Calculated properties

At the r2SCAN+U level, hexagonal Ni₄CaCs₅F₁₅ (P6₃/mmc) shows a width of the fully spin-polarized energy window below the VBM of 0.18 eV and an onset of opposite-spin states above the bottom of the conduction band of 0.95 eV.